Calculated properties

compound  theory  remark  result
P4₁2₁2 Ti₅Si₄ (001) grown on P4₁2₁2 TeO₂ (101)  r2SCAN+rVV10  this method failed a lab check: work of separation  ideal work of separation 3.57 J/m2
Fm-3m MgO (100) grown on I4₁/amd Mg₂NF (001)  r2SCAN+rVV10  -  ideal work of separation 1.93 J/m2; shortest film–substrate distance 2.05 Å; interface dipole potential -0.117 eV